DFT results

intermetallic VRu<sub>3</sub> (Pmm2)
functional: MACE-MPA-0 (machine-learned potential)
volume of the unit cell: 55.36 Å³
number of formula units Z: 1
volume per atom: 13.84 Å³

intermetallic Hf<sub>2</sub>ScRu<sub>4</sub>In (P2/m)
functional: DFT-PBEsol
conventional cell volume: 259.4 Å³
number of atoms in the cell: 16

silver aluminate (AgAlO<sub>2</sub>) (Pna2<sub>1</sub>)
functional: PET-OMAD-S+D3(BJ) (machine-learned potential)
unit-cell volume (Z = 4): 196.1 Å³

Y5Bi4Sb (Immm)
functional: r2SCAN+rVV10
conventional cell volume (20 atoms): 616.2 Å³

L10 NiFe (P4/mmm)
functional: EAM (force field)
unit cell volume: 22.67 Å³
number of atoms in the cell: 2

Hf<sub>3</sub>Nb<sub>3</sub>Ge<sub>2</sub>Si (P-62m)
functional: SevenNet-0 (machine-learned potential)
conventional cell volume (9 atoms): 163.2 Å³

FeCoB2 (Imma)
functional: PET-OMat-S (machine-learned potential)
unit cell volume: 126.1 Å³
number of formula units Z: 4

intermetallic LuCuGa<sub>3</sub> (I4mm)
functional: DFT-r2SCAN
unit-cell volume: 170.7 Å³
number of atoms in the cell: 10
volume per atom: 17.07 Å³

yttrium orthoaluminate (YAlO<sub>3</sub>) (Imma)
functional: DFT-PBEsol
unit-cell volume (Z = 4): 201.5 Å³

SrAu<sub>2</sub>As<sub>4</sub> (strontium gold arsenide) (Fddd)
functional: r2SCAN+rVV10
unit cell volume (56 atoms): 1359 Å³
volume per atom: 24.26 Å³

intermetallic V<sub>3</sub>Cr<sub>2</sub> (I4/mmm)
functional: DFT-r2SCAN
unit cell volume: 126.4 Å³
number of formula units Z: 2
volume per atom: 12.64 Å³

terbium monosulfide (TbS) (Fm-3m)
functional: DFT-r2SCAN
unit cell volume (Z = 4): 169.8 Å³
volume per atom: 21.23 Å³

TaZr2Mn (Immm)
functional: MACE-MPA-0 (machine-learned potential)
cell volume: 144.5 Å³
number of atoms in the cell: 8

Sm<sub>2</sub>B<sub>4</sub>O<sub>9</sub> (P-1)
functional: DFT-r2SCAN
unit-cell volume (30 atoms): 288.0 Å³

intermetallic Mg<sub>5</sub>Ga<sub>3</sub> (C2/m)
functional: DFT-r2SCAN
volume of the unit cell: 637.4 Å³
number of formula units Z: 4
volume per atom: 19.92 Å³

lead(IV) sulfide (PbS<sub>2</sub>) (P6<sub>3</sub>mc)
functional: DFT (LDA)
remark: doubtful: it relaxed to a cell whose proportions differ from the given one's by over 8%
unit cell volume (Z = 2): 133.9 Å³